First-principles data

Compound; Space group; Functional; Result
K4TeSe; P4/mmm; r2SCAN+rVV10, quasi-harmonic to first order, at constant pressure, with the electrons' part, if any; constant-pressure heat capacity Cp at 300 K computed with the r2SCAN functional 150.6 J/(mol K)
Ba4Nb2O9; P321; r2SCAN, harmonic, at constant volume; constant-volume heat capacity at 298 K (r2SCAN, harmonic approximation) 309 J/(mol K)
FePd5; P-62m; DFT-r2SCAN; "formation energy relative to the convex hull 28 meV/atom; E_coh per atom 4.30 eV/atom; electronic DOS g(EF) 0.64 per eV per atom; unrenormalized Sommerfeld coefficient γ0 9.00 mJ/(mol K²); theoretical density 11.15 g cm⁻³"
As₂In₅P₂Sb; I4̄m2, no. 119; PET-OMAD-S (machine-learned potential); "minimum optical phonon frequency ω_min at the Γ point (imaginary modes negative) 36.56 cm⁻¹; average linear thermal expansion coefficient at 300 K 2.757 ×10⁻⁶ K⁻¹; mean Gruneisen parameter ⟨γ⟩ (300 K) 0.326; heat capacity at constant pressure (300 K) 234.8 J/(mol K); absolute entropy at 298.15 K 385.2 J/(mol K)"
NRhTi₂; R3̄m, no. 166; DFT-r2SCAN; "formation energy relative to the convex hull 104 meV/atom; E_coh per atom 6.19 eV/atom; electronic DOS g(EF) 0.86 per eV per atom; unrenormalized Sommerfeld coefficient γ0 8.08 mJ/(mol K²); theoretical density 7.18 g cm⁻³"
BiIIn₂Se₄; Pnma, no. 62; r2SCAN+rVV10; "phonon entropy at 50 K 70.4 J/(mol K); phonon entropy at 100 K 158.4 J/(mol K); phonon entropy at 200 K 278.4 J/(mol K); phonon entropy at 298 K 354.4 J/(mol K); phonon entropy at 600 K 491.2 J/(mol K); phonon entropy at 1000 K 592.8 J/(mol K)"
AsP₅; Cm, no. 8; r2SCAN+rVV10; "heat capacity Cv at 50 K 27.0 J/(mol K); heat capacity Cv at 100 K 62.4 J/(mol K); heat capacity Cv at 200 K 108.0 J/(mol K); heat capacity Cv at 298 K 127.2 J/(mol K); heat capacity Cv at 600 K 143.4 J/(mol K); heat capacity Cv at 1000 K 147.6 J/(mol K)"
MnCo5Ga2; I4/mmm; DFT-r2SCAN; "formation energy relative to the convex hull 28 meV/atom; E_coh per atom 4.21 eV/atom; electronic DOS g(EF) 0.27 per eV per atom; unrenormalized Sommerfeld coefficient γ0 5.04 mJ/(mol K²); theoretical density 8.74 g cm⁻³"